First-principles data

Crystal  Symmetry  Theory  Remark  Result
RaCuAmS$_{3}$  Cmcm, #63  r2SCAN meta-GGA  -  volume of the conventional unit cell (Z = 4) 595.0 Å³
Cs$_{2}$SnBr$_{6}$  Fm$\bar{3}$m, #225  rVV10  -  volume of the conventional unit cell 1263 Å³; number of atoms in the cell 36
SnGeO$_{4}$  Pmmm, #47  r2SCAN meta-GGA  -  unit cell volume 129.6 Å³; number of formula units Z 2; volume per atom 10.80 Å³
CsNaGeAs2  Ima2  DFT (PBE)  -  conventional cell volume 715.7 Å³; number of formula units Z 4
Ag$_{12}$TeO$_{7}$  R$\bar{3}$, #148  r2SCAN meta-GGA  -  unit cell volume (hexagonal axes, Z = 3) 882.6 Å³
AgMo$_{3}$  R$\bar{3}$m, #166  DFT (PBE)  -  cell volume V (hexagonal axes, Z = 3) 195.1 Å³
Mo  -  rSCAN  -  volume of the conventional unit cell 31.31 Å³; number of atoms in the cell 2
Cd$_{2}$ZnS$_{2}$Te  Imm2, #44  Stillinger-Weber (force field)  -  conventional cell volume (12 atoms) 310.9 Å³
GeSi3  Cmcm  PET-OMAD-S (machine-learned potential)  -  unit cell volume 329.6 Å³; number of formula units Z 4
CrZnSe$_{2}$  P3m1, #156  DFT (PBEsol)  -  unit cell volume 91.25 Å³; number of formula units Z 1; volume per atom 22.81 Å³
RhAgCu$_{2}$  Pmm2, #25  r²SCAN+SOC  -  unit cell volume (8 atoms) 108.6 Å³
NbSi$_{3}$C$_{2}$Ge$_{2}$  P$\bar{4}$m2, #115  DFT (PBEsol)  -  volume of the unit cell 115.7 Å³; number of atoms in the cell 8; volume per atom 14.46 Å³
TaNSe  Pmmn, #59  r2SCAN meta-GGA  -  volume of the conventional unit cell (6 atoms) 116.5 Å³; volume per atom 19.41 Å³
Ga$_{4}$N$_{3}$As  P3m1, #156  GFN1-xTB (tight binding)  -  unit cell volume (8 atoms) 125.2 Å³; volume per atom 15.65 Å³
AlB2-type NbB$_{2}$  P6/mmm, #191  MS2  -  conventional cell volume (Z = 1) 27.46 Å³; volume per atom 9.155 Å³
C4H5F2NO2  P21/c  r²SCAN+D3(BJ)  -  cell volume V 496.5 Å³; number of atoms in the cell 56
VTi$_{2}$Si$_{2}$C$_{5}$  P3m1, #156  HSE06 hybrid DFT  doubtful  conventional cell volume 115.5 Å³; number of formula units Z 1
AuInSe2  R-3m  PET-OMat-S (machine-learned potential)  -  volume of the conventional unit cell (hexagonal axes) 348.7 Å³; number of atoms in the cell 12; volume per atom 29.06 Å³
HfWSi$_{2}$C$_{4}$  Cm, #8  PET-MAD-S 1.6 (machine-learned potential)  -  unit cell volume 196.3 Å³; number of atoms in the cell 16; volume per atom 12.27 Å³
Sn3HgS4  P-43m  r²SCAN-L  -  unit cell volume (Z = 1) 256.8 Å³
InGa$_{5}$As$_{6}$  Pmm2, #25  DFT (PBEsol)  -  unit-cell volume (Z = 1) 282.4 Å³
Ni$_{3}$InC  Pm$\bar{3}$m, #221  SevenNet-l3i5 (machine-learned potential)  -  cell volume (5 atoms) 57.86 Å³
WN$_{2}$O$_{7}$  P2$_{1}$, #4  r²SCAN+rVV10  -  volume of the unit cell 244.0 Å³; number of atoms in the cell 20
AlB2-type VB$_{2}$  P6/mmm, #191  PET-OMat-S (machine-learned potential)  -  cell volume V (Z = 1) 23.59 Å³